| crystal | space group | case | functional | remark | result |
|---|---|---|---|---|---|
| Rb2Pu3O8(TeO3)2 | P-1 | - | DFT-r2SCAN | - | Pu-site μ_spin magnitude (incl. SOC) 1.52 μ_B; spin contribution to the total magnetic moment with SOC 1.88 μB per formula unit |
| monoclinic AgZnInSe₃ (silver zinc indium selenide) | Cm | - | r2SCAN+rVV10 | - | d_NN(Zn–Se) 2.40 Å; d_NN(In–Se) 2.55 Å; d_NN(Ag–Se) 2.62 Å |
| a-Si₂₂.₂Ca₉.₃Ba₇.₄O₆₁.₁ | - | - | r2SCAN+rVV10 | a learned potential made the glass; this method failed its lab check; its conductivities tend to be low | 100 K thermal conductivity by the Allen-Feldman (AF) method 0.363 W/mK; 150 K thermal conductivity by the Allen-Feldman (AF) method 0.474 W/mK; 200 K thermal conductivity by the Allen-Feldman (AF) method 0.546 W/mK; 250 K thermal conductivity by the Allen-Feldman (AF) method 0.597 W/mK; 400 K thermal conductivity by the Allen-Feldman (AF) method 0.684 W/mK; 500 K thermal conductivity by the Allen-Feldman (AF) method 0.715 W/mK |
| monoclinic Sr₃Al₂As₄ (strontium aluminum arsenide) | C2/c | - | r2SCAN+rVV10 | - | stiffness matrix element C44 27.8 GPa; stiffness matrix element C55 27.0 GPa; stiffness matrix element C66 33.7 GPa; stiffness matrix element C15 -4.7 GPa; stiffness matrix element C25 -1.2 GPa; stiffness matrix element C35 11.7 GPa |
| triclinic CCe₃I₅ | P-1 | (010) surface, I-terminated, with I and CeI beneath, from the bulk band edges | DFT-r2SCAN | - | E_vac − E_CBM 3.83 eV |
| tetragonal H₈N₂O₈V₃ | P4bm | - | r2SCAN+U+rVV10 | - | T_C 1.9 K; mean-field ordering temperature 3.7 K; Curie-Weiss temperature θ_CW 3.7 K; bandwidth of the spin-wave dispersion 3.7 meV; magnon stiffness constant D 4.5 meV Å²; exchange stiffness coefficient 0.01 pJ/m |
| triclinic Mn-Pd-Sn compound Mn₂Pd₆Sn | P-1 | - | DFT-r2SCAN | - | mean atoms-in-molecules (AIM) basin volume for Mn 11.2 Å³; mean atoms-in-molecules (AIM) basin volume for Pd 16.8 Å³; mean atoms-in-molecules (AIM) basin volume for Sn 15.7 Å³ |
| tetragonal CuAl₅Se₈ (copper aluminum selenide) | P-42m | - | DFT-r2SCAN | - | average electron effective mass 0.27 mₑ |
| rhombohedral CoIn₂SnO₆ (cobalt indium tin oxide) | R3 | calculated at 600 K | r2SCAN+U | - | frequency below which phonons contribute 50% of κ_L in 100 nm grains 75 cm-1; frequency below which phonons contribute 90% of κ_L in 100 nm grains 191 cm-1 |
| orthorhombic La-Pt-Ga compound La₃Pt₂Ga₃ | Cmcm | - | DFT-r2SCAN | - | optical absorption per unit volume of a small spherical particle in water between 400 and 700 nm 24 μm²/μm³; optical absorption per unit volume of a small spherical particle in water between 700 and 1350 nm 5.7 μm²/μm³ |
| FeBe4Al | F-43m | - | DFT-r2SCAN | - | largest site-resolved magnetic moment 1.81 μ_B; J_s 0.00 T; modulus of the electron spin polarization P(E_F) 0.00 %; energy of the lowest non-ferromagnetic order relative to the ferromagnetic state -120.9 meV per magnetic atom |
| orthorhombic beryllium silicon nitride | Pna2₁ | nitrogen vacancy (V_N), on the 4a site, fractional coordinates 0.08, 0.62, 0.37 | r2SCAN with HSE06 band edges | - | unpaired electron number in the q = +3 state 0.00; unpaired electron number in the q = +1 state 0.00; unpaired electron number in the q = 0 state 1; unpaired electron number in the q = -1 state 0.00; unpaired electron number in the q = -2 state 1; unpaired electron number in the q = -3 state 0.00 |
| Pd4Zn2InSn | P4/mmm | - | DFT-r2SCAN | - | enthalpy of formation -0.52 eV atom⁻¹ |
| orthorhombic Sb₂OS₂ (antimony oxysulfide) | Cmc2₁ | - | r2SCAN+rVV10 shifted to the HSE06 gap | - | calculated absorption onset relative to the band gap 0.08 eV; direct optical absorption onset E_onset at 10 μm⁻¹ 2.31 eV; α_direct at λ = 589 nm 4.1 per μm; ideal solar cell efficiency for a 0.5 μm thick absorber with direct absorption only 26.7 % |
| LaOCl(001)/TiO₂(100) (P4₂/mnm) heterojunction | - | - | r2SCAN+rVV10 with HSE06 band edges | - | VBO (LaOCl relative to TiO₂) 0.225 eV; CBO (LaOCl relative to TiO₂) 2.45 eV |
| orthorhombic YCuO₃ (yttrium copper oxide) | Pbcm | - | DFT-HSE06 | - | ε_∞ 5.23; refractive index 2.29; refractive index anisotropy (Δn) 0.562; R (below E_g) 0.153; electronic dipole polarizability 8.43 Å³ per formula unit |
| Sc2Ir6B | Fm-3m | (111) surface, 13.8 Å film | OFR2 | - | WF 5.04 eV |
| monoclinic HfMnSe₄ (hafnium manganese selenide) | C2/m | - | PBEsol+DMFT | - | long-time d-shell moment in the paramagnet (maximum over sites) 3.242 μ_B; max. instantaneous d moment 3.464 μ_B |
| trigonal SrZn₂As₂ (strontium zinc arsenide) | P-3m1 | - | DFT-HSE06 | - | calculated bandgap 1.15 eV |
| tetragonal In₂MoO₆ (indium molybdenum oxide) | P4₂/mnm | (110) surface | r2SCAN+rVV10 | - | surface IP 7.29 eV |
| monoclinic GaAlInN₃ (gallium aluminum indium nitride) | Cc | - | HLE16 | - | average electron effective mass 0.23 mₑ |
| Sr3S2I2 | C2/m | - | r2SCAN+rVV10 | - | number of electrons in occupied 3p states per S atom 5.5; occupied S 3p band center relative to the valence band maximum -0.74 eV; number of electrons in occupied 5p states per I atom 5.7; occupied I 5p band center relative to the valence band maximum -1.64 eV |
| tetragonal GePd₅Si | P4/mmm | - | DFT-r2SCAN | - | CIE L* 83; CIE a* 2; CIELAB b* 2; colour coordinate C* (CIELAB) 3 |
| tetragonal HfPd₅Si (hafnium palladium silicide) | P4/mmm | - | DFT-r2SCAN | - | stiffness matrix element C11 258 GPa; stiffness matrix element C12 167 GPa; stiffness matrix element C13 139 GPa; stiffness matrix element C33 290 GPa; stiffness matrix element C44 72.0 GPa; stiffness matrix element C66 98.3 GPa |